Computed values

a C₆H₇BrN₂O₃Pb(001) slab (P2₁/c) (outermost layer H, subsurface 2 H (out of H₂N), N (out of H₂N), C and C) was studied in r2SCAN+rVV10, where its cleavage energy per unit area equals 29.3 meV/Å² and its directionally averaged tensile surface stress equals 0.1 N/m. Within mBEEF, IrLa₆O₁₂ (R3̄) is found to have a net magnetic moment μ of 0.16 μB per atom.